tetragonal gold gallium selenide AuGaSe$_{2}$ (I-42d, #122) by SCAN → cell volume (16 atoms) 389.0 Å³, volume per atom 24.31 Å³
tetragonal CeAlSn intermetallic (I4$_{1}$md, #109) by GGA-PBEsol → cell volume (Z = 4) 298.4 Å³
tetragonal niobium selenide Nb$_{5}$Se$_{4}$ (I4/m, #87) by r²SCAN → cell volume (Z = 2) 341.0 Å³
orthorhombic cesium bismuth zirconium sulfide CsBiZrS$_{4}$ (Pmc2$_{1}$, #26) by r²SCAN+rVV10 → cell volume (Z = 4) 749.3 Å³, volume per atom 26.76 Å³
cubic magnesium nickel boride Mg$_{3}$Ni$_{20}$B$_{6}$ (Fm-3m, #225) by GGA-PBE → cell volume 1174 Å³, number of formula units Z 4
hexagonal hafnium titanium boride HfTiB$_{4}$ (P6/mmm, #191) by r²SCAN → cell volume 55.20 Å³, number of formula units Z 1
tetragonal tantalum nickel aluminum germanide Ta$_{2}$Ni$_{4}$Al$_{5}$Ge (I4/mmm, #139) by r²SCAN → cell volume 320.5 Å³, number of atoms in the cell 24
Si2CGe (Pmm2) by GGA-PBE → cell volume 63.27 Å³, number of atoms in the cell 4, volume per atom 15.82 Å³
Rb2TaNbO6 (Fm-3m) by GGA-PBEsol → cell volume 522.4 Å³, number of formula units Z 4
1T-NbSe$_{2}$ by rev-vdW-DF2 → cell volume (3 atoms) 64.60 Å³
trigonal Cu3CeBi2 (P-3m1, No. 164) by GGA-PBEsol → cell volume (Z = 1) 122.5 Å³
tetragonal cobalt nickel silicide CoNiSi$_{4}$ (I4$_{1}$/amd, #141) by r²SCAN → cell volume (Z = 4) 303.4 Å³
orthorhombic Ge1 N2 Zn1 (Pmc2$_{1}$, #26) by r²SCAN → cell volume 90.56 Å³, number of atoms in the cell 8
orthorhombic Al1 Au4 Ga1 La2 Zn2 (C222, #21) by HSE → cell volume 424.4 Å³, number of formula units Z 2, volume per atom 21.22 Å³
triclinic magnesium indium tin arsenide MgIn$_{2}$SnAs$_{4}$ (P1, #1) by PET-MAD-S 1.6 (machine-learned potential) → cell volume 450.1 Å³, number of formula units Z 2
InB4N3P2 (R3m) by GGA-PBEsol → cell volume (hexagonal axes, 30 atoms) 299.3 Å³
tetragonal Ag2 Ge1 Mg1 Te4 (I-42m, #121) by HSE → cell volume (Z = 2) 513.9 Å³
monoclinic Li2 Rb2 S3 Te1 Zn2 (C2, #5) by GGA-PBEsol (remark: doubtful: it relaxed to a cell whose proportions differ from the given one's by over 8%) → cell volume 462.8 Å³, number of formula units Z 2
Sc4Co3Ga16 (P4/mmm) by r²SCAN → cell volume 365.9 Å³, number of atoms in the cell 23
Sr2PdO3 (Immm) by r²SCAN → cell volume 181.8 Å³, number of formula units Z 2
zinc-blende SiGe (F-43m, #216) by GGA-PBEsol → cell volume 174.9 Å³, number of atoms in the cell 8
tetragonal Ta$_{2}$Co$_{2}$Ag intermetallic (P4/mbm, #127) by GGA-PBEsol → cell volume 143.5 Å³, number of formula units Z 2
YAuSi (P63mc) by GGA-PBEsol → cell volume (6 atoms) 119.7 Å³
tetragonal scandium hafnium titanium nitride Sc$_{2}$Hf$_{3}$Ti$_{7}$N$_{12}$ (P4/mmm, #123) by r²SCAN → cell volume 249.1 Å³, number of formula units Z 1